DFT results

HSE06 predicts that tetragonal perovskite CrKF₃ has a theoretical Eg of 3.5 eV.
r2SCAN gives TlCs₂Cl₃ (Immm) ((001) plane strained biaxially by +1.5%, remaining dimensions unchanged) a wavenumber of the lowest-lying optical phonon at the Brillouin zone centre (negative if imaginary) of -53.78 cm⁻¹.